Crystal  Symmetry  Case  Theory  Result
TaVGa  Imma  (100) plane strained biaxially by +1%, remaining dimensions unchanged  HSE06  lowest optical phonon at the zone centre (negative if imaginary) 105.6 cm⁻¹
Mg3Cd2HgS6  P3m1  -  PBEsol  lowest optical phonon at the zone centre (negative if imaginary) 24.66 cm⁻¹
strontium monosulfide  P63/mmc  -  PBEsol  lowest optical phonon at the zone centre (negative if imaginary) 78.83 cm⁻¹; mean lattice thermal conductivity at 300 K 7.346 W/(m K); lattice thermal conductivity across the c axis at 300 K 7.400 W/(m K); lattice thermal conductivity along the c axis at 300 K 7.238 W/(m K); mean lattice thermal conductivity at 300 K with a single isotope of each element 7.387 W/(m K)
Rb3SeO4H  P-43m  -  SG4  lowest optical phonon at the zone centre (negative if imaginary) 43.65 cm⁻¹; mean electronic relative permittivity 2.557; long-wavelength refractive index (mean over directions) 1.599; birefringence (extraordinary less ordinary index) 0.000
AsTe2  C2/m  cell parameters taken from SbTe2  PET-OMAD-S+D3(BJ) (machine-learned potential)  lowest optical phonon at the zone centre (negative if imaginary) 13.53 cm⁻¹
PtAg3  Pm-3m  -  LDA  lowest optical phonon at the zone centre (negative if imaginary) 121.6 cm⁻¹
Ga3AlAsSb3  P3m1  -3% uniaxial strain along [11-20]  PET-OMAD-S (machine-learned potential)  lowest optical phonon at the zone centre (negative if imaginary) 35.83 cm⁻¹
Ga2Al2BAs5  R3m  -  r²SCAN  lowest optical phonon at the zone centre (negative if imaginary) 47.96 cm⁻¹; mean lattice thermal conductivity at 300 K 17.39 W/(m K); lattice thermal conductivity across the c axis at 300 K 19.32 W/(m K); mean lattice thermal conductivity at 300 K with a single isotope of each element 17.61 W/(m K)